Calculated properties

Crystal; Space group; Method; Result
Ag6Ga; R-3, no. 148; r²SCAN; "Ag 4d partial density of states at the Fermi level per eV per Ag atom 0.045; Ga 4s partial density of states at the Fermi level per eV per Ga atom 0.094; Ga 4p partial density of states at the Fermi level per eV per Ga atom 0.54"
CuAgZn4; P4/mmm; r²SCAN; "Cu 3d partial density of states at the Fermi level per eV per Cu atom 0.049; Ag 4d partial density of states at the Fermi level per eV per Ag atom 0.025; Zn 3d partial density of states at the Fermi level per eV per Zn atom 0.004"